compound; symmetry; system; functional; lowest ω_opt(Γ) (< 0 if imaginary) [cm⁻¹]
Sn2TiS3Se3; P3m1; -; r2SCAN+rVV10; 20.47
VFe4AlSi2; R-3m; -0.75% isotropic strain within the (10-10) plane; DFT (PBEsol); 196.7
WPd3; P6_3/mmc; -; DFT (PBEsol); 100.8
L21 Co2FeAl; -; -2.4% strain applied along the [001] axis; hybrid DFT (HSE06); 238.6